{"compound": "CdCuCsSeS", "space_group": "No. 12", "method": "HSE06", "conventional cell volume (Z = 4) [Å³]": 592.4}
{"compound": "InAlGaP2As", "space_group": "C2", "method": "PET-OMAD-S (machine-learned potential)", "conventional cell volume [Å³]": 545.2, "number of formula units Z": 4, "volume per atom [Å³]": 22.72}
{"compound": "PdSeS", "space_group": "No. 29", "method": "rev-vdW-DF2", "conventional cell volume (Z = 4) [Å³]": 243.5}
{"compound": "HgCa3F8", "space_group": "No. 221", "method": "LDA", "conventional cell volume [Å³]": 155.4, "number of atoms in the cell": 12}